Calculated properties

When Ga2Al3P5 (space group I-4m2) is calculated with PBE+D4, the cell volume V is 403.6 Å³, the number of atoms in the cell is 20 and the volume per atom is 20.18 Å³.
When orthorhombic Lu<sub>6</sub>Zn<sub>4</sub>CdSi (space group Cmmm) is calculated with PET-MAD-S 1.6 (machine-learned potential), the conventional cell volume is 509.3 Å³, the number of atoms in the cell is 24 and the volume per atom is 21.22 Å³.
We ran r²SCAN+rVV10 on Tl3Ce2USe6 (space group C2/m) and found that its conventional cell volume is 737.0 Å³ and its number of formula units Z is 2.
We ran PBEsol on BaPd2S4 (space group P21/m) and found that its unit cell volume is 300.8 Å³ and its number of atoms in the cell is 14.
When tetragonal HfZr<sub>2</sub>TiO<sub>8</sub> (space group P-42m) is calculated with LDA, the cell volume (12 atoms) is 124.4 Å³.
When monoclinic Al<sub>6</sub>N<sub>3</sub>As<sub>2</sub>Bi (space group Cm) is calculated with PBEsol, the unit cell volume (24 atoms) is 406.5 Å³.
We ran revPBE on KSi2P3 (space group C2/c) and found that its cell volume is 2281 Å³, its number of formula units Z is 16 and its volume per atom is 23.76 Å³.
When rhombohedral TiV<sub>2</sub>MoO<sub>6</sub> (space group R3) is calculated with MACE-MPA-0 (machine-learned potential) (remark: doubtful: it relaxed to a cell whose proportions differ from the given one's by over 8%), the volume of the conventional unit cell (hexagonal axes) is 338.1 Å³ and the number of atoms in the cell is 30.